| Compound | Space group | Method | Bulk modulus K [GPa] | experiment |
|---|---|---|---|---|
| CuInCr₄S₈ | #216 | r2SCAN | 92 | - |
| LaTiCo | #129 | r2SCAN | 85 | - |
| Pd₄Si | #125 | PET-OMAD-S (machine-learned potential) | 182 | Pd4Si (amorphous): bulk modulus 182 GPa (293 K) |
| CaCuAgGe₂ | #119 | r2SCAN | 80 | - |